[HSE06 + spin-orbit coupling] pyrite-type PtSb2 [Pa-3]: intrinsic S at T = 300 K (DOS scattering model) = 95 μV K⁻¹, intrinsic S at T = 600 K (DOS scattering model) = 24 μV K⁻¹, intrinsic S at T = 900 K (DOS scattering model) = 7 μV K⁻¹